Computed values

Compound	Functional	Remark	Work of separation [J/m²]
L21 Co2FeAl(111)/trigonal magnesium chloride (0001) interface	r2SCAN+rVV10	this method failed a lab check: work of separation	0.291